With DFT (r2SCAN), we obtain for intermetallic Ca2NiPt3Al4 (P-4m2, no. 115) a states at the Fermi level of 0.49 per eV per atom. With DFT (r2SCAN), we obtain for intermetallic ScPt (Cmcm, no. 63) a states at the Fermi level of 0.71 per eV per atom. Calculations on intermetallic RuPt2 (I4/mmm, no. 139) with DFT (r2SCAN) yield a states at the Fermi level of 1.24 per eV per atom. Calculations on Ti8ON3 (C2/m, no. 12) with DFT (r2SCAN) yield a states at the Fermi level of 0.86 per eV per atom. With DFT (r2SCAN), we obtain for Sc2ReB6 (Pbam) a states at the Fermi level of 0.21 per eV per atom. Calculations on Ti4AsTe5 (C2/m, no. 12) with DFT (r2SCAN) yield a states at the Fermi level of 0.45 per eV per atom. Calculations on intermetallic Ag5Au2Zn12 (C2/m, no. 12) with DFT (r2SCAN) yield a states at the Fermi level of 0.23 per eV per atom. Calculations on intermetallic Ta4Ru5Ga (P4/mmm, no. 123) with DFT (r2SCAN) yield a states at the Fermi level of 0.61 per eV per atom. With DFT (r2SCAN), we obtain for Sc2CuAl3 (R-3m) a states at the Fermi level of 0.66 per eV per atom. Calculations on Ti2Nb3Ge3 (Cmcm) with DFT (r2SCAN) yield a states at the Fermi level of 0.73 per eV per atom. With DFT (r2SCAN), we obtain for intermetallic YRh2Zn (Fm-3m, no. 225) a states at the Fermi level of 0.51 per eV per atom. With r2SCAN+rVV10, we obtain for the lanthanum iridium telluride La4IrTe3 (P2/c, no. 13) a states at the Fermi level of 0.55 per eV per atom. With DFT (r2SCAN), we obtain for intermetallic V8Ga (Fmmm, no. 69) a states at the Fermi level of 1.01 per eV per atom. With DFT (r2SCAN), we obtain for the erbium rhodium germanide ErRhGe (Pnma, no. 62) a states at the Fermi level of 0.37 per eV per atom. Calculations on intermetallic Sc6Mo7 (R-3m, no. 166) with DFT (r2SCAN) yield a states at the Fermi level of 1.14 per eV per atom. With r2SCAN+U, we obtain for the calcium manganese oxide Ca2Mn2O5 (Cm, no. 8) a states at the Fermi level of 0.064 per eV per atom. Calculations on the uranium arsenide UAs2 (Pnma, no. 62) with DFT (r2SCAN) yield a states at the Fermi level of 0.36 per eV per atom. With DFT (r2SCAN), we obtain for intermetallic BaAuZn2Ga (Imm2, no. 44) a states at the Fermi level of 0.43 per eV per atom. With DFT (r2SCAN), we obtain for Sc2AgZn3 (Pmm2) a states at the Fermi level of 0.58 per eV per atom. With DFT (r2SCAN), we obtain for the strontium cobalt iridium arsenide SrCoIrAs2 (I-4m2, no. 119) a states at the Fermi level of 0.43 per eV per atom. Calculations on intermetallic Rh2FeIn (P4/mmm, no. 123) with DFT (r2SCAN) yield a states at the Fermi level of 0.35 per eV per atom. With DFT (r2SCAN), we obtain for intermetallic Co2In9 (P21/c, no. 14) a states at the Fermi level of 0.36 per eV per atom. With DFT (r2SCAN), we obtain for HfTiCuZn (F-43m) a states at the Fermi level of 0.67 per eV per atom. Calculations on intermetallic La2Mg3Co2 (C2/m, no. 12) with DFT (r2SCAN) yield a states at the Fermi level of 0.53 per eV per atom.